amorphous Ta52Si33Nb15 oxide
functional: r2SCAN+rVV10
remark: a learned potential made the glass
harmonic heat capacity (500 K): 0.456 J/(g K)
harmonic heat capacity (600 K): 0.477 J/(g K)